Calculated properties

Task: estimate the r²SCANh result for Sr3Ta2O8 (space group R-3m).
Answer: heat of formation -3.2 eV atom⁻¹

Q: What does PET-OMat-S (machine-learned potential) give for Al₃SbAs₂ (space group I4̄m2)?
A: The heat of formation is -0.3 eV atom⁻¹.

Task: estimate the r²SCAN0 result for cesium aluminate (space group Cmce).
Answer: heat of formation -2.8 eV atom⁻¹

Task: estimate the HSE06+D3 result for HgSiSb₂ (space group I4̄2d).
Answer: heat of formation 0.1 eV atom⁻¹

Q: What does r2SCAN give for Ta₄Nb₄Mo₃ (space group C2/m)?
A: The heat of formation is -0.1 eV atom⁻¹.

Task: estimate the r2SCAN result for PtTi₃Te₆ (space group R3̄).
Answer: heat of formation -0.7 eV atom⁻¹

Task: estimate the r2SCAN result for LiAgUF8 (space group I-4m2).
Answer: heat of formation -3.0 eV atom⁻¹

Task: estimate the r2SCAN result for Cr2Ta2O11 (space group R-3m).
Answer: heat of formation -2.4 eV atom⁻¹

Q: What does r²SCAN+U give for CsCuNiF5 (space group Imma)?
A: The heat of formation is -2.3 eV atom⁻¹.

Task: estimate the r2SCAN result for MgGa4Sn (space group P-1).
Answer: heat of formation 0.0 eV atom⁻¹

Q: What does r²SCAN+U give for Cu₃PdO₃ (space group C2/c)?
A: The heat of formation is -0.7 eV atom⁻¹.

Task: estimate the r2SCAN result for Ti₂MoIn (space group P4/mmm).
Answer: heat of formation -0.3 eV atom⁻¹

Task: estimate the r2SCAN result for RuIr₃Te₈ (space group P3̄m1).
Answer: heat of formation -0.3 eV atom⁻¹

Q: What does r2SCAN give for PdAu6 (space group R-3m)?
A: The heat of formation is 0.0 eV atom⁻¹.

Task: estimate the r²SCAN+rVV10 result for C₁₁H₁₅N₅O₃S (space group P2₁).
Answer: heat of formation -0.2 eV atom⁻¹

Task: estimate the r²SCAN+rVV10 result for LaAcN₂ (space group Pmm2).
Answer: heat of formation -1.5 eV atom⁻¹

Task: estimate the r2SCAN result for GeP2 (space group Pa-3).
Answer: heat of formation 0.1 eV atom⁻¹

Task: estimate the r²SCAN+U result for BaNpCl6 (space group R-3).
Answer: heat of formation -2.4 eV atom⁻¹

Task: estimate the r²SCAN+rVV10 result for K₃AgZr₂Se₆ (space group C2/m).
Answer: heat of formation -1.4 eV atom⁻¹

Task: estimate the r2SCAN result for Ti₃IrGa₂ (space group P4/mmm).
Answer: heat of formation -0.6 eV atom⁻¹

Task: estimate the SevenNet-0 (machine-learned potential) result for Sr₂ZnTeO₆ (space group C2/m).
Answer: heat of formation -2.0 eV atom⁻¹

Task: estimate the r2SCAN result for SrPd₄Cu₂Ga (space group R3̄m).
Answer: heat of formation -0.4 eV atom⁻¹

Task: estimate the r2SCAN result for Na₂ThAu₂Se₄ (space group C2/m).
Answer: heat of formation -1.1 eV atom⁻¹

Task: estimate the r2SCAN result for sodium lanthanum titanate (space group Pmn2₁).
Answer: heat of formation -3.3 eV atom⁻¹

Task: estimate the HSE06 result for sodium hexafluorochromate(III) (space group R3̄).
Answer: heat of formation -3.0 eV atom⁻¹

Q: What does r2SCAN give for HfPd₈Sb₂ (space group Immm)?
A: The heat of formation is -0.6 eV atom⁻¹.

Q: What does HSE06 give for Rh₃Cu₂ (space group R3̄m)?
A: The heat of formation is 0.0 eV atom⁻¹.

Q: What does r²SCAN+rVV10 give for NaPb₄Se₅ (space group Immm)?
A: The heat of formation is -0.7 eV atom⁻¹.

Q: What does HSE06 give for In2AsP (space group P-4m2)?
A: The heat of formation is -0.3 eV atom⁻¹.

Q: What does r2SCAN give for SrWMnP₂ (space group I4̄m2)?
A: The heat of formation is -0.7 eV atom⁻¹.

Task: estimate the r²SCAN+U result for RaMnO₂Br (space group Cmcm).
Answer: heat of formation -2.4 eV atom⁻¹

Q: What does r2SCAN give for MgZn₃SeTe₃ (space group Cm)?
A: The heat of formation is -0.7 eV atom⁻¹.